Computed values

r2SCAN+SOC predicts that PdHg(110) surface in P213 (11.0 Å film) has an E_vac − EF of 4.59 eV.